Simulation summary

Task: estimate the vdW-DF2 result for KNaMg2Bi2 in P4mm.
Answer: conventional cell volume 203.0 Å³ and number of formula units Z 1

Task: estimate the PW91 result for Mg3ZnO4 in P-6m2.
Answer: volume of the unit cell 91.40 Å³ and number of formula units Z 1

Q: What does hybrid DFT (HSE06) give for BaLa5S8 in I-4?
A: The conventional cell volume is 684.1 Å³ and the number of formula units Z is 2.

Q: What does MACE-MPA-0 (machine-learned potential) give for ZrHf3Si4 in Pm?
A: The volume of the conventional unit cell is 137.3 Å³ and the number of formula units Z is 1.

Task: estimate the r2SCAN+rVV10 result for Co5Al3 in Im-3m.
Answer: cell volume V 181.4 Å³ and number of formula units Z 2

Task: estimate the DFT (PBE) result for CdHg2S3 in P3m1.
Answer: unit cell volume (6 atoms) 160.3 Å³

Q: What does SevenNet-l3i5 (machine-learned potential) give for TiTaGe2Si2 in C2?
A: The unit cell volume is 184.6 Å³ and the number of formula units Z is 2.

Task: estimate the SevenNet-l3i5+D3(BJ) (machine-learned potential) result for zinc oxide.
Answer: unit cell volume (4 atoms) 48.61 Å³

Task: estimate the GFN1-xTB (tight binding) result for GeSi3 in Pmma.
Answer: conventional cell volume (8 atoms) 179.9 Å³

Task: estimate the DFT (PBEsol) result for CuCrTe2 in P-4m2.
Answer: conventional cell volume (Z = 1) 104.1 Å³

Q: What does PET-OMAD-S (machine-learned potential) give for GaAlPSb in P3m1?
A: The volume of the conventional unit cell (4 atoms) is 96.56 Å³.

Task: estimate the DFT (r2SCAN) result for Ti2InN in P63/mmc.
Answer: cell volume V (Z = 2) 114.8 Å³